Task: estimate the r2SCAN+rVV10 result for zinc indium selenide (ZnIn$_2$Se$_4$) (I$\bar{4}$).
Answer: energy above hull 0.0 meV/atom, cohesive energy 3.28 eV/atom and density 5.41 g/cm³
Measurements on it find a density of 5.36 g/cm³ (direct experimental density, not x-ray).

Task: estimate the r2SCAN+rVV10 result for Cs$_2$K$_3$NaI$_6$ (C2/m).
Answer: energy above hull 44 meV/atom, cohesive energy 2.83 eV/atom, density 3.52 g/cm³ and formation energy with spin-orbit coupling -1.635 eV/atom

Task: estimate the r2SCAN+U result for NaFe(PO$_4$)F (C2/c).
Answer: energy above hull 0.0 meV/atom and density 3.53 g/cm³

Q: What does r2SCAN+U give for CsFeO$_4$ (Pnma)?
A: The energy above hull is 351 meV/atom and the density is 3.70 g/cm³.

Task: estimate the r2SCAN+U result for CaTiSn(PO$_4$)$_3$ (R3c).
Answer: energy above hull 17 meV/atom, density 3.40 g/cm³ and formation energy with spin-orbit coupling -2.727 eV/atom

Q: What does r2SCAN+U give for K2Cu3CoF12 (P-1)?
A: The energy above hull is 1 meV/atom and the density is 3.73 g/cm³.

Q: What does r2SCAN+U give for Rb₂NaPuBr₅ (Cmc2₁)?
A: The energy above hull is 8 meV/atom and the density is 4.31 g/cm³.

Task: estimate the r2SCAN+rVV10 result for KRhTe2 (R-3m).
Answer: energy above hull 21 meV/atom, cohesive energy 3.66 eV/atom, density 5.97 g/cm³ and formation energy with spin-orbit coupling -0.717 eV/atom

Task: estimate the DFT (r2SCAN) result for RbAlF4 (P4/mbm).
Answer: energy above hull 0.0 meV/atom, cohesive energy 4.96 eV/atom and density 3.81 g/cm³

Q: What does DFT (r2SCAN) give for ScAlF$_6$ (Fm$\bar{3}$m)?
A: The energy above hull is 0.0 meV/atom, the cohesive energy is 5.68 eV/atom and the density is 2.78 g/cm³.

Task: estimate the r2SCAN+U result for LaCu3Cr4O12 (Im-3).
Answer: energy above hull 19 meV/atom and density 6.18 g/cm³

Task: estimate the r2SCAN+rVV10 result for C$_7$H$_5$NSSe (P2$_1$/c).
Answer: energy above hull 203 meV/atom, cohesive energy 5.04 eV/atom and density 1.99 g/cm³

Q: What does r2SCAN+rVV10 give for RbAcSiS₄ (P2₁/m)?
A: The energy above hull is 0.0 meV/atom, the cohesive energy is 4.85 eV/atom, the density is 4.06 g/cm³ and the formation energy with spin-orbit coupling is -1.738 eV/atom.

Q: What does DFT (r2SCAN) give for NaGaGeO$_4$ (I$\bar{4}$)?
A: The energy above hull is 21 meV/atom, the cohesive energy is 4.71 eV/atom and the density is 3.82 g/cm³.

Q: What does r2SCAN+rVV10 give for ordered Sr$_{0.5}$Ca$_{1.5}$PbTe$_3$ (C2/m)?
A: The energy above hull is 20 meV/atom, the cohesive energy is 3.93 eV/atom, the density is 5.69 g/cm³ and the formation energy with spin-orbit coupling is -1.406 eV/atom.

Q: What does r2SCAN+U give for Ca$_2$CrHfO$_6$ (P2$_1$/c)?
A: The energy above hull is 42 meV/atom, the density is 5.82 g/cm³ and the formation energy with spin-orbit coupling is -3.171 eV/atom.